Computed values

- amorphous B$_{0.6}$Y$_{0.4}$O$_{1.5}$/4H-SiC interface: r2SCAN with hybrid band edges (remark: a learned potential made the glass) valence-edge offset (hole barrier) 2.805 eV
- crystalline TaTi–amorphous Al$_{2}$O$_{3}$ interface, interfacial oxygen 7 nm⁻²: r2SCAN with HSE06 band edges (remark: a learned potential made the glass; doubtful) Schottky barrier height for holes 4.534 eV
- Fm$\bar{3}$m Ca(110) on Pm$\bar{3}$m CsPbF$_{3}$(110): r2SCAN+rVV10 with HSE06 band edges (remark: this method failed a lab check: a barrier's change between two metals on one substrate) Schottky barrier height for holes 2.12 eV
- CoHf–amorphous SiO$_{2}$ interface: r2SCAN with HSE06 band edges (remark: a learned potential made the glass; doubtful) Schottky barrier height for holes 5.54 eV